Computed values

When LaAu₂Sn₃ in C2/m, #12 is calculated with DFT-r2SCAN, the ⟨V_Bader⟩(La) is 22.8 Å^3, the ⟨V_Bader⟩(Au) is 26.7 Å^3 and the ⟨V_Bader⟩(Sn) is 25.2 Å^3.

We ran DFT-HSE06 on CaTiSn(PO₄)₃ in R3c, #161 and found that its max abs(m) in Ti atomic spheres is 0.71 μB.